compound, symmetry, system, functional, remark, result
Hf4CuP, P4/mcc, "(100) surface, ending in half a plane of Cu over Hf", r2SCAN, -, outer atoms move out from slab middle (Cu) -0.07 Å
Al1 As1 S1 Zn1, R3m, 300 K, r2SCAN, -, frequency below which heat is carried in 100 nm grains (50%) 78 cm-1; frequency below which heat is carried in 100 nm grains (90%) 141 cm-1
VRh3 on AlGaN2(0001), -, -, r2SCAN, -, interface energy 1.90 J/m²
In3 Sb1, Pmmm, -, r²SCAN+rVV10, -, "electrons per atom (filled shells, Sb 5p) 3.2; band centre from the Fermi level (filled shells, Sb 5p) -2.91 eV"
Li3ReH6, Cmc21, -, HSE06, -, calculated least direct gap 2.69 eV; calculated band gap with spin-orbit coupling 2.48 eV; calculated least direct gap with spin-orbit coupling 2.62 eV
Dy1 Li3 Sb2, P-3m1, conduction-band electrons, HSE06, -, highest power factor over relaxation time (300 K) 11 ×10¹⁰ W/(m K² s); highest power factor over relaxation time (600 K) 35 ×10¹⁰ W/(m K² s); highest power factor over relaxation time (900 K) 71 ×10¹⁰ W/(m K² s)
Al2 Se2 Te1, I41md, -4.5% axial strain in the [100] direction, PET-OMAD-S (machine-learned potential), -, "energy relative to the unstrained cell 9.204 meV/atom; uniaxial stress, positive in tension -2.348 GPa"
B1 H1 O9 P2 Rb1 V1, P21/c, -, r²SCAN+U, -, field gradient Vzz (B) -0.27 ×10²¹ V/m²; field gradient's asymmetry (B) 0.44; quadrupole coupling size (B) 0.267 MHz; highest NQR line (B) 0.138 MHz
Mg2VPt9, P4/mmm, -, r²SCAN with spin–orbit coupling, -, magnetic anisotropy constant -0.27 MJ/m³; magnetic anisotropy energy -0.31 meV per magnetic atom
Hg1 Mg1 P4 Sn2, I-4, lithium dopant on a magnesium site (Li_Mg), HSE06, -, transition level above valence band (0/-1) 0.03 eV; transition level below conduction band (0/-1) 1.32 eV
Zn2Mn3O8, P63mc, -, r²SCAN+U, -, effective density of valence states at 300 K 1.8e+20 per cm³; distance to the next valence band of its spin 0.00 eV; distance to the valence top of the other spin 0.16 eV
Ge1 K4 P4 Si1, I222, +2% axial strain along [001] at fixed cross-section, r2SCAN, -, lowest optical phonon at the zone centre (negative if imaginary) 77.34 cm⁻¹; mean electronic relative permittivity 5.145; long-wavelength refractive index (mean over directions) 2.268
Ga5 In1 N5 Sb1, P3m1, "neutral nitrogen vacancy (V_N) (site 1 of 5), 36-atom cell, chemical potentials of the pure elements", HSE06, doubtful: it includes the strain energy of another functional's geometry, formation energy 2.48 eV
In3 Mg4 Pd1, P4/mmm, -, r2SCAN, -, plasma frequency 7.47 eV; rms Fermi velocity 11.3 ×10⁵ m/s; resistivity times mean free path 10.8 ×10⁻¹⁶ Ω m²; lowest plasma frequency 6.42 eV; highest plasma frequency 7.95 eV; resistivity times mean free path along best axis 9.84 ×10⁻¹⁶ Ω m²
Pb4 Se1 Sn2 Te5, C2/m, -, WC, doubtful, electron effective mass 0.12 m_e
tetragonal AgLaOS(001) covered by body-centered cubic Mo(100), -, -, r²SCAN+rVV10, -, shortest distance across 2.45 Å; interface dipole 0.49 eV
β-PbO, Pbcm, electrons, r²SCAN with spin–orbit coupling, -, Seebeck coefficient at 900 K (doping 1e+18 per cm³) -635 μV/K; Seebeck coefficient at 900 K (doping 1e+19 per cm³) -437 μV/K; Seebeck coefficient at 900 K (doping 1e+20 per cm³) -244 μV/K; Seebeck coefficient at 900 K (doping 1e+21 per cm³) -86 μV/K
lithium strontium orthosilicate (Li2SrSiO4), P3121, -, r2SCAN, -, bulk over shear modulus 1.56; longitudinal sound speed 7.07 km/s; transverse sound speed 4.16 km/s; mean sound speed 4.61 km/s; Debye temperature 612 K; minimum lattice thermal conductivity 1.7 W/(m K)
Al1 Rh2 Ta1, P4/mmm, -2% axial strain in the [110] direction, HSE06, -, calculated band gap 0.00 eV
tetragonal Ta5Si3(110) covered by face-centered cubic Au(111), -, -, r²SCAN+rVV10, -, work of separation 3.56 J/m²; shortest distance across 2.47 Å; contact potential 1.05 eV
lithium strontium phosphate (LiSrPO4), P31c, -, DD-r²SCANH with spin-orbit coupling, -, excess of the least direct gap over the band gap by DD-r2SCANH 0.00 eV
Cu4 Ge3 La2 Si1, P-4m2, -, r2SCAN, -, wavelength (dip in reflectance) 720 nm; reflectance (dip in reflectance) 46 %
As1 Ca2 P1 Pb1 Sn1, P4mm, 1/1 superlattice, PBEsol, -, volume 26.5 Å³/atom
B4 Cr1 Mo4 Ni3, Aem2, -, r2SCAN, -, formation energy -0.20 eV/atom